{"compound": "Ge(SO4)2", "space_group": "R3", "method": "r2SCAN", "density of states effective mass for electrons [mₑ]": 0.66, "conduction-band effective DOS at 300 K [cm^-3]": 1.3e+19, "energy difference between the first and second conduction bands [eV]": 1.58, "mh [mₑ]": 14, "valence-band density-of-states effective mass [mₑ]": 14, "300 K effective density of valence-band states NV [cm^-3]": 1.3e+21}
{"compound": "tetragonal TaV₅Rh₂", "space_group": "P4̄m2", "method": "r2SCAN", "incompressibility [GPa]": 232}